Simulation summary

r²SCANh predicts that NbSbO4 in Pna2_1 has a unit cell volume of 324.7 Å³ and a number of formula units Z of 4.